Calculated properties

Compound  Space group  Case  Theory  Result  lab value
tetragonal Mn14FeCo intermetallic  P4/mmm, tetragonal  -  PBEsol+DMFT  Sommerfeld coefficient 88.03 mJ/(mol K²)  -
tetragonal Tl8Pb intermetallic  I4/mmm, tetragonal  -  r²SCAN  convex hull distance ΔE_hull 11 meV per atom; cohesive energy per atom 2.16 eV atom⁻¹; density of states at the Fermi level 0.42 per eV per atom; band value of the electronic specific heat coefficient 8.91 mJ/(mol K²); density ρ 11.23 g/cm³; formation energy with SOC 0.005 eV atom⁻¹  -
triclinic LaY2In2 intermetallic  P-1, triclinic  -  r²SCAN  convex hull distance ΔE_hull 112 meV per atom; cohesive energy per atom 3.87 eV atom⁻¹; density of states at the Fermi level 0.57 per eV per atom; band value of the electronic specific heat coefficient 6.75 mJ/(mol K²); density ρ 6.01 g/cm³  -
monoclinic WAu2Ni2 intermetallic  C2/m, monoclinic  -  PBEsol+DMFT  Sommerfeld coefficient 4.345 mJ/(mol K²)  -
tetragonal tantalum niobium silicide (Ta2NbSi2)  P4/mbm, tetragonal  -  PBEsol+DMFT  Sommerfeld coefficient 8.110 mJ/(mol K²)  -
Fe4RuIr3  I4/mmm  -  r²SCAN  convex hull distance ΔE_hull 7 meV per atom; cohesive energy per atom 5.95 eV atom⁻¹; density of states at the Fermi level 0.30 per eV per atom; band value of the electronic specific heat coefficient 5.68 mJ/(mol K²); density ρ 14.11 g/cm³; formation energy with SOC -0.153 eV atom⁻¹  -
TiRh  P4/mmm  -  PBEsol+DMFT at 600 K with a fixed double counting, paramagnetic  paramagnetic DMFT band gap 0.0 eV; mass enhancement m*/m from DFT+DMFT 1.21; linear specific-heat coefficient γ (DMFT, per f.u.) 7.8 mJ/(mol K²); DMFT instantaneous local magnetic moment 1.59 μB; DMFT persistent local moment 0.21 μB  TiRh (phase not stated): band gap 0 eV (a metal, no gap), Sommerfeld coefficient 4.92 mJ/(mol K²) (low-temperature specific heat)
Ru2CoNi2Al3  R3m  +2% uniaxial strain along [1-100]  PBEsol+DMFT  Sommerfeld coefficient 94.32 mJ/(mol K²)  -
tetragonal Hf3RuPd2 intermetallic  P4/mmm, tetragonal  -  r²SCAN  convex hull distance ΔE_hull 55 meV per atom; cohesive energy per atom 6.29 eV atom⁻¹; density of states at the Fermi level 0.56 per eV per atom; band value of the electronic specific heat coefficient 7.98 mJ/(mol K²); density ρ 13.28 g/cm³; formation energy with SOC -0.694 eV atom⁻¹  -
LaSnSi  Cmcm  -  r²SCAN  convex hull distance ΔE_hull 67 meV per atom; cohesive energy per atom 4.60 eV atom⁻¹; density of states at the Fermi level 0.42 per eV per atom; band value of the electronic specific heat coefficient 3.00 mJ/(mol K²); density ρ 5.86 g/cm³; formation energy with SOC -0.651 eV atom⁻¹  -
tetragonal barium rhodium platinum antimonide (Ba2RhPt3Sb4)  P-4m2, tetragonal  -  r²SCAN  convex hull distance ΔE_hull 19 meV per atom; cohesive energy per atom 4.54 eV atom⁻¹; density of states at the Fermi level 0.58 per eV per atom; band value of the electronic specific heat coefficient 13.7 mJ/(mol K²); density ρ 9.99 g/cm³; formation energy with SOC -0.841 eV atom⁻¹  -
Cs2BaTlSb2  Pmc21  -  r2SCAN+rVV10  convex hull distance ΔE_hull 18 meV per atom; cohesive energy per atom 2.68 eV atom⁻¹; density of states at the Fermi level 0.21 per eV per atom; band value of the electronic specific heat coefficient 3.00 mJ/(mol K²); density ρ 5.79 g/cm³; formation energy with SOC -0.726 eV atom⁻¹  -